{"compound": "hexagonal ordered Mo2In0.5Al0.5C", "space_group": "P-6m2, No. 187", "method": "r²SCAN", "shortest Mo–C bond length [angstrom]": 2.11, "shortest Mo–Al bond length [angstrom]": 2.77, "shortest Mo–In bond length [angstrom]": 2.97}
{"compound": "cubic MgZnIn", "space_group": "F-43m, No. 216", "method": "PBEsol", "E_form [eV per atom]": -0.06}
{"compound": "tetragonal ordered HgS0.5Se0.5", "space_group": "I-42d, No. 122", "method": "r²SCAN", "wavenumber of the lowest-lying optical phonon at the Brillouin zone centre (negative if imaginary) [1/cm]": 14.75}
{"compound": "orthorhombic Sr2IrPdGa4", "space_group": "Amm2, No. 38", "method": "r²SCAN", "imaginary part of the interband dielectric function at 0.5 eV": 51, "imaginary part of the interband dielectric function at 0.75 eV": 42, "imaginary part of the interband dielectric function at 1 eV": 31, "imaginary part of the interband dielectric function at 1.25 eV": 27, "imaginary part of the interband dielectric function at 1.5 eV": 22, "imaginary part of the interband dielectric function at 2 eV": 11}
{"compound": "orthorhombic ordered CsBr0.25Cl0.75", "space_group": "Cmmm, No. 65", "method": "r²SCAN+rVV10 shifted to the HSE06 gap", "direct optical absorption onset E_onset at 1 μm⁻¹ [eV]": 5.97, "calculated onset energy in excess of the band gap E_g [eV]": 0.09, "direct optical absorption onset E_onset at 10 μm⁻¹ [eV]": 6.47, "direct contribution to the absorption coefficient at 589 nm [per μm]": 0.00, "photovoltaic efficiency limit of a 0.5 μm film from direct optical transitions [%]": 0.0}
{"compound": "I-42d CdSnAs2(110) on I-42d AgInSe2(110)", "method": "HSE06", "remark": "not checked against measurements", "valence-band offset (CdSnAs2 minus AgInSe2) [eV]": 0.55, "conduction-band offset (CdSnAs2 minus AgInSe2) [eV]": -0.16}
{"compound": "cubic Li2AuSn", "space_group": "F-43m, No. 216", "method": "r²SCAN", "bulk elastic modulus [GPa]": 65}
{"compound": "Mg3LaY2Ir3", "space_group": "Amm2", "system": "(010) surface, 6.3 Å film", "method": "HSE12", "remark": "doubtful", "work function φ [eV]": 3.20}
{"compound": "tetragonal Ti12PdIn3", "space_group": "P4/mmm, No. 123", "method": "r²SCAN", "Ti 3d electron count per atom (filled states)": 2.9, "E_F-referenced center of mass of the occupied Ti 3d partial DOS [eV]": -1.35, "Pd 4d electron count per atom (filled states)": 9.2, "E_F-referenced center of mass of the occupied Pd 4d partial DOS [eV]": -3.77, "In 5s electron count per atom (filled states)": 1.2, "E_F-referenced center of mass of the occupied In 5s partial DOS [eV]": -6.37}
{"compound": "monoclinic Na2PaSe3", "space_group": "C2/m, No. 12", "method": "r²SCAN+rVV10", "absolute local spin moment on Pa including SOC [μB]": 0.89}
{"compound": "monoclinic GdCrOSe2", "space_group": "C2/m, No. 12", "method": "r²SCAN", "gadolinium electric field gradient (V_zz) [×10²¹ V/m²]": 18.3, "asymmetry parameter of the electric field gradient at Gd": 0.12, "Gd quadrupolar coupling constant C_Q (absolute value) [MHz]": 563, "highest Gd NQR frequency [MHz]": 282, "oxygen electric field gradient (V_zz) [×10²¹ V/m²]": 3.33, "asymmetry parameter of the electric field gradient at O": 0.03}
{"compound": "monoclinic BaSc2O4", "space_group": "C2/c, No. 15", "method": "r²SCAN", "calculated bandgap energy [eV]": 4.43}
{"compound": "orthorhombic AgAlTeSe", "space_group": "I212121, No. 24", "method": "r²SCAN+rVV10", "K/G": 3.33, "longitudinal wave speed c_L [km s⁻¹]": 3.78, "transverse sound velocity [km s⁻¹]": 1.75, "mean acoustic wave velocity [km s⁻¹]": 1.97, "θ_D [K]": 195, "minimum lattice contribution to the thermal conductivity [W/m-K]": 0.45}
{"compound": "monoclinic Mg3WO6", "space_group": "P21/c, No. 14", "system": "(001) face, 11.3 Å thick", "method": "r²SCAN", "surface IP [eV]": 6.07}
{"compound": "monoclinic Na2PuSe2S", "space_group": "C2/m, No. 12", "method": "r²SCAN", "n-type DOS effective mass [m₀]": 8.4, "effective density of states in the conduction band at 300 K [cm^-3]": 6.1e+20, "energy offset of the next same-spin conduction band [eV]": 0.00, "ΔE from CBM to opposite-spin CBM [eV]": 1.47, "effective mass of a hole (m*_h) [m₀]": 1.4, "m_dh* [m₀]": 1.4}
{"compound": "tetragonal Ba2MgIn4Al3", "space_group": "P-4m2, No. 115", "method": "r²SCAN", "remark": "metallic, and in good metals electrons carry most of the heat", "K/G": 1.47, "longitudinal wave speed c_L [km s⁻¹]": 4.10, "transverse sound velocity [km s⁻¹]": 2.45, "mean acoustic wave velocity [km s⁻¹]": 2.71, "θ_D [K]": 269, "minimum lattice contribution to the thermal conductivity [W/m-K]": 0.55}
{"compound": "tetragonal ordered NdP0.5Sb0.5", "space_group": "P4/mmm, No. 123", "system": "fixed La2PSb cell", "method": "HSE06", "calculated bandgap energy [eV]": 0.00}
{"compound": "cubic Au3NbTe4", "space_group": "P-43m, No. 215", "system": "H at an interstitial site (H_i)", "method": "DD-RSH-CAM", "ε(1+/1-) − E_v [eV]": 0.37, "E_c − ε(1+/1-) [eV]": 1.30}
{"compound": "tetragonal TaAu4", "space_group": "I4/mmm, No. 139", "method": "r²SCAN, for the best-conducting or the mean polarisation", "remark": "above a zero of ε1 at 2.67 eV that is too damped to count", "lowest plasmon energy ħω_p (highest-conductivity or averaged polarization) [eV]": 11.56}
{"compound": "orthorhombic WRuIr2", "space_group": "Ama2, No. 40", "method": "r²SCAN", "intraband plasma frequency [eV]": 4.82, "root mean square (RMS) electron velocity on the Fermi surface [×10⁵ m/s]": 5.77, "ρλ [×10⁻¹⁶ Ω m²]": 13.0, "ω_p,min [eV]": 4.58, "highest plasma frequency ω_p in any direction [eV]": 5.20, "figure of merit ρλ along the optimal transport axis [×10⁻¹⁶ Ω m²]": 10.8}
{"compound": "rhombohedral ordered Bi2Te1.5S1.5", "space_group": "R3m, No. 160", "system": "negative charge carriers (e⁻)", "method": "HSE06 + SOC", "Seebeck coefficient at 900 K and a carrier concentration of 1e+20 cm⁻³ [μV K⁻¹]": -100}
{"compound": "Ca2Sn", "space_group": "Pnma", "system": "Sn vacancy, in the growth that favours it most", "method": "r²SCAN with HSE06 band edges", "remark": "further charges may be stable", "defect formation energy at mid-gap [eV]": 0.66}
{"compound": "rhombohedral Mo3S3Br", "space_group": "R-3, No. 148", "method": "r²SCAN", "root-mean-square band velocity at E_F [10⁵ m/s]": 1.68, "ω_p,a [eV]": 1.57, "b-axis plasma frequency [eV]": 1.57, "unscreened plasma frequency along c [eV]": 1.43}
{"compound": "Mg3V2O8", "space_group": "R-3m", "system": "(0001) surface, 4.6 Å film", "experimental value": "bulk Mg3V2O8 (Cmce): optical gap = 3.85 eV (fundamental absorption boundary, optical absorption)", "method": "HSE06", "calculated minimum direct band gap [eV]": 1.584}